{"formula": "Pb3SnS4", "sg": "Pm-3m", "xc": "PET-MAD-S 1.6 (machine-learned potential)", "volume of the conventional unit cell (8 atoms) [Å³]": 210.3}
{"formula": "Ta2GaC", "sg": "R-3m", "xc": "r²SCAN", "conventional cell volume (hexagonal axes) [Å³]": 172.4, "number of atoms in the cell": 12, "volume per atom [Å³]": 14.36}
{"formula": "RbNaSi2H6", "sg": "R-3", "xc": "r²SCAN", "unit cell volume (hexagonal axes) [Å³]": 498.9, "number of formula units Z": 3, "volume per atom [Å³]": 16.63}
{"formula": "V3Li", "sg": "Cmmm", "xc": "SevenNet-l3i5 (machine-learned potential)", "unit-cell volume (Z = 2) [Å³]": 110.6}
{"formula": "Mg2Ge2NSb3", "sg": "C2", "xc": "r²SCAN", "conventional cell volume [Å³]": 395.6, "number of atoms in the cell": 16}
{"formula": "Cs3Mn2F9", "sg": "C2", "xc": "r2SCAN+U+rVV10", "cell volume (Z = 2) [Å³]": 509.3}
{"formula": "LiPt2Al", "sg": "I4/mmm", "xc": "r²SCAN", "conventional cell volume [Å³]": 106.6, "number of atoms in the cell": 8, "volume per atom [Å³]": 13.33}
{"formula": "IrNi2Cu", "sg": "P4/mmm", "xc": "r²SCAN", "unit cell volume (Z = 1) [Å³]": 46.88, "volume per atom [Å³]": 11.72}
{"formula": "Bi3MnSe6", "sg": "P2_1/m", "xc": "r2SCAN+rVV10", "unit cell volume (20 atoms) [Å³]": 545.8}
{"formula": "Sc5SbAs3S", "sg": "Imm2", "xc": "r²SCAN", "conventional cell volume (Z = 2) [Å³]": 421.4}
{"formula": "AuLiSe", "sg": "P4/mmm", "xc": "GGA-PBE", "unit cell volume (3 atoms) [Å³]": 70.76}
{"formula": "vacancy-ordered double perovskite Rb2ZrCl6", "sg": "Fm-3m", "xc": "r²SCAN", "volume of the conventional unit cell [Å³]": 1062, "number of formula units Z": 4}
{"formula": "Zn3As2S2", "sg": "I4_1/amd", "xc": "r2SCAN+rVV10", "volume of the conventional unit cell (Z = 4) [Å³]": 581.0, "volume per atom [Å³]": 20.75}
{"formula": "Mg2Gd2AlSi4", "sg": "Cmce", "xc": "PBE+U", "unit cell volume [Å³]": 708.1, "number of formula units Z": 4, "volume per atom [Å³]": 19.67}
{"formula": "CaZn2", "sg": "P63/mmc", "xc": "r²SCAN", "cell volume [Å³]": 233.5, "number of formula units Z": 4, "volume per atom [Å³]": 19.46}
{"formula": "KAlS2", "sg": "Ama2", "xc": "GGA-PBEsol", "unit-cell volume [Å³]": 464.8, "number of formula units Z": 4}
{"formula": "Cs2CdGeI6", "sg": "Pm", "xc": "r²SCAN", "cell volume V (Z = 1) [Å³]": 431.5}
{"formula": "LaRu4P12", "sg": "Im-3", "xc": "rVV10", "cell volume V (Z = 2) [Å³]": 550.1, "volume per atom [Å³]": 16.18}
{"formula": "MgZn2Al2O6", "sg": "R3m", "xc": "GGA-PBEsol", "volume of the unit cell (hexagonal axes, 33 atoms) [Å³]": 346.0, "volume per atom [Å³]": 10.49}
{"formula": "MgGa2Se2STe", "sg": "P1", "xc": "PET-OMat-S (machine-learned potential)", "cell volume V [Å³]": 191.1, "number of formula units Z": 1, "volume per atom [Å³]": 27.30}
{"formula": "Ca7CdZn16Sb16", "sg": "C2/m", "xc": "HSEsol", "volume of the conventional unit cell [Å³]": 1978, "number of formula units Z": 2}
{"formula": "Lu6CoO12", "sg": "R-3", "xc": "GGA-PBEsol", "cell volume (hexagonal axes, 57 atoms) [Å³]": 688.2, "volume per atom [Å³]": 12.07}
{"formula": "Sn", "sg": "P6_3/mmc", "xc": "DFT-LDA", "unit cell volume (8 atoms) [Å³]": 274.3}
{"formula": "Ti2WP2", "sg": "P4/mbm", "xc": "HSE12s", "cell volume [Å³]": 137.7, "number of formula units Z": 2}
{"formula": "KGaTe2", "sg": "I4/mcm", "xc": "GGA-PBEsol", "cell volume [Å³]": 494.8, "number of atoms in the cell": 16, "volume per atom [Å³]": 30.93}
{"formula": "InBP2", "sg": "R3m", "xc": "GGA-PBEsol", "unit cell volume (hexagonal axes) [Å³]": 214.3, "number of atoms in the cell": 12}
{"formula": "Nb5VIn2", "sg": "I4/mmm", "xc": "r²SCAN", "conventional cell volume (16 atoms) [Å³]": 292.7}
{"formula": "CGeSi14", "sg": "P-42m", "xc": "MACE-MPA-0 (machine-learned potential)", "volume of the unit cell [Å³]": 305.3, "number of formula units Z": 1}
{"formula": "Pt2IrTe4", "sg": "R-3m", "xc": "r2SCAN+rVV10", "cell volume (hexagonal axes) [Å³]": 491.6, "number of atoms in the cell": 21, "volume per atom [Å³]": 23.41}
{"formula": "monoclinic CaC2-III", "xc": "HSE", "unit cell volume (12 atoms) [Å³]": 194.8}
{"formula": "Mn2CoNi5", "sg": "Pmmm", "xc": "MEAM (force field)", "unit cell volume (8 atoms) [Å³]": 90.22, "volume per atom [Å³]": 11.28}
{"formula": "GaCrGeS5", "sg": "P1", "xc": "r2SCAN+rVV10", "unit-cell volume [Å³]": 994.6, "number of formula units Z": 6}